At the HSE12s level, LiNi2 (Imma, no. 74) (remark: another spin order may be lower) shows a magnetic moment of 1.89 μB/formula unit.
At the r²SCAN+rVV10 level, La3GaCl3 (Pm-3m, no. 221) shows a magnetic moment of 0.00 μB per formula unit.
According to r2SCAN, rhombohedral gadolinium oxyfluoride has a total magnetic moment per formula unit of 0.00 μB.
At the PBE+U level, MnBi2Te4 (R-3m) (remark: other calculations of this phase find no net moment) shows a magnetic moment of 5.00 μB/formula unit.
At the r2SCAN level, Mn3AlC (Pm-3m) shows a total magnetization of 0.00 μB per formula unit.
According to LAK, NaVP2S7 (C2, no. 5) (remark: another spin order may be lower) has a M_tot per f.u. of 2.00 μ_B.
According to HSEsol, HgZn16Be15Te32 (I-4m2, no. 119) has a total magnetic moment of 0.00 μB/formula unit.
According to r²SCAN+rVV10, Cs3Ag2PuBr9 (P-3m1) has a magnetic moment per formula unit of 0.00 μB.
According to r²SCAN+rVV10, Gd4Bi3 (I-43d) has a net moment per formula unit of 31.00 μB.
At the LDA level, WMoCo8Al2 (P3m1) shows a magnetic moment per formula unit of 0.00 μB.
At the r2SCAN level, Ag5GeO4 (P21/c, no. 14) shows a total magnetization of 0.00 μB per formula unit.
At the r²SCAN+rVV10 level, Li2OsBr6 (P-31m) shows a total magnetic moment of 0.00 μB per formula unit.
At the r2SCAN level, TiTa4Fe5 (P4/mmm, no. 123) shows a magnetic moment of 3.90 μB per formula unit.
At the r²SCAN+rVV10 level, CsBa7Bi3Se3 (R3, no. 146) shows a magnetic moment of 0.00 μB per formula unit.
According to r²SCAN+rVV10, TlSeCN (P4/nmm) has a magnetic moment of 0.00 μB per formula unit.
According to r2SCAN, LiBiS2 (R-3m, no. 166) has a total magnetic moment of 0.00 μB per formula unit.
At the rMS-RPBEl level, FePt (iron platinum) (R-3m, no. 166) shows a total magnetic moment per formula unit of 3.28 μB.
According to optB86b-vdW, GaTeCl (Pnnm, no. 58) has a magnetic moment of 0.00 μB per formula unit.
At the r2SCAN level, KAsO3 (potassium metaarsenate) (P-1, no. 2) shows a magnetic moment of 0.00 μB/formula unit.
According to r²SCAN+rVV10, HgCdAs4 (Pc, no. 7) has a total spin moment of 0.00 μB per formula unit.
According to r²SCAN+rVV10, Fe2WBr12 (P-31m) has a magnetic moment of 0.00 μB per formula unit.
At the PBEsol+SOC level, PuRu2 (P63/mmc, no. 194) (remark: another spin order may be lower) shows a net moment per formula unit of 3.69 μB.
According to r²SCAN+rVV10, Th2PTe (R-3m, no. 166) has a net magnetic moment of 0.00 μB/formula unit.
According to PBEsol, LaScCo2C2 (P-4m2, no. 115) has a M_tot per f.u. of 0.00 μ_B.